With PET-OMat-S (machine-learned potential), we obtain for Ba2Mg2Sb3 (space group C2/m) a conventional cell volume of 982.5 Å³ and a number of atoms in the cell of 28. Calculations on TlAg5Se3 (space group P4/nbm) with GGA-PBE yield a cell volume V (Z = 2) of 406.3 Å³ and a volume per atom of 22.57 Å³. Calculations on Tl3BiTe4 (space group I4/mmm) with HSEsol yield a volume of the conventional unit cell (16 atoms) of 510.9 Å³. Calculations on PtGeTe (space group #29) with GGA-PBEsol yield a cell volume V (12 atoms) of 245.3 Å³ and a volume per atom of 20.44 Å³. Calculations on In4ZnCdO8 (space group #216) with RPBE yield a conventional cell volume of 812.1 Å³ and a number of formula units Z of 4. With rSCAN, we obtain for RuAl2 (space group #225) a unit cell volume of 197.5 Å³ and a number of atoms in the cell of 12. With r²SCAN, we obtain for Ga3Hf4Y2N3 (space group #63) a volume of the unit cell of 787.2 Å³, a number of formula units Z of 4 and a volume per atom of 16.40 Å³. With r²SCAN+rVV10, we obtain for Zn2CsBr5 (space group #11) a conventional cell volume of 511.4 Å³, a number of formula units Z of 2 and a volume per atom of 31.96 Å³. With r²SCAN, we obtain for MnZr10Sb5 (space group #97) a cell volume of 698.6 Å³ and a number of formula units Z of 2. Calculations on C6H14O4N4S (space group #15) with r²SCAN+rVV10 yield a cell volume (Z = 4) of 958.2 Å³. With GGA-PBEsol, we obtain for Ag3Cu2Rh4 (space group #71) a cell volume V (Z = 2) of 253.9 Å³. With r²SCAN, we obtain for KSc3In3(NO2)F20 (space group P-1) a unit cell volume (Z = 1) of 461.4 Å³ and a volume per atom of 15.38 Å³.